crystal	symmetry	theory	result
IrRuRh3Pt2	Cm	r2SCAN	unit cell volume 198.5 Å³; number of atoms in the cell 14
Nb2InC	R3m	PBEsol	unit cell volume (hexagonal axes) 185.2 Å³; number of formula units Z 3
K2Zn3SiAs4	C222	r2SCAN	unit cell volume 467.0 Å³; number of atoms in the cell 20
WMoS2Te2	P3m1	PBE+D3(BJ)	unit cell volume (6 atoms) 122.0 Å³
Y2MgSi2	P4/mbm	PBE	unit cell volume 217.2 Å³; number of atoms in the cell 10; volume per atom 21.72 Å³
Mn5Pd	Amm2	SevenNet-0 (machine-learned potential)	unit cell volume 143.2 Å³; number of atoms in the cell 12
MnRe3Ga4Si4	I4mm	PBEsol	unit cell volume 317.4 Å³; number of formula units Z 2; volume per atom 13.22 Å³
Ti5SiAs2	Amm2	r2SCAN	unit cell volume 499.8 Å³; number of atoms in the cell 32; volume per atom 15.62 Å³